At the MACE-MPA-0 (machine-learned potential) level, Th2N2BrCl (space group No. 11) shows a unit cell volume of 248.1 Å³ and a number of atoms in the cell of 12. According to r2SCAN+U, delafossite CuCoO2 (space group R-3m) has a conventional cell volume (hexagonal axes, Z = 3) of 117.7 Å³. At the PET-OMat-S (machine-learned potential) level, GaAlP2 (space group No. 115) shows a volume of the unit cell of 83.52 Å³ and a number of atoms in the cell of 4. According to SevenNet-0 (machine-learned potential), Pb2CdSe3 (space group No. 12) has a volume of the conventional unit cell of 334.4 Å³ and a number of atoms in the cell of 12. At the r2SCAN+U level, delafossite CuRhO2 (space group No. 166) shows a unit cell volume (hexagonal axes, 12 atoms) of 140.8 Å³. At the MACE-MPA-0 (machine-learned potential) level, In4PN2Sb (space group No. 82) shows a cell volume (Z = 2) of 354.1 Å³. According to MS0, La7YHf6 (space group No. 38) has a conventional cell volume (28 atoms) of 802.2 Å³. At the r2SCAN+rVV10 level, NaLiCd2Al2F12 (space group P312) shows a unit-cell volume of 210.4 Å³ and a number of atoms in the cell of 18. At the HSE06 level, Sc3Pt2Zn (space group No. 123) shows a volume of the conventional unit cell (Z = 1) of 108.5 Å³. At the MACE-MPA-0 (machine-learned potential) level, BaSr3La2O6 (space group No. 5) shows a volume of the unit cell (24 atoms) of 450.6 Å³ and a volume per atom of 18.77 Å³. At the r2SCAN level, TaW2B2 (space group No. 127) shows a volume of the unit cell (Z = 2) of 118.2 Å³. According to PET-OMat-S (machine-learned potential), Al2ScZn (space group No. 216) has a cell volume V (16 atoms) of 279.1 Å³. According to PBE, ilmenite-type lithium metaarsenate has a unit cell volume (hexagonal axes, Z = 6) of 300.5 Å³. At the revPBE+D3 level, strontium hexaboride (space group No. 221) shows a cell volume of 72.03 Å³ and a number of formula units Z of 1. At the HSE06 level, Ti3SnO8 (space group No. 71) shows a conventional cell volume of 257.6 Å³ and a number of atoms in the cell of 24. According to HSE06, Mg2GaGe (space group C2) has a unit-cell volume of 159.8 Å³ and a number of atoms in the cell of 8.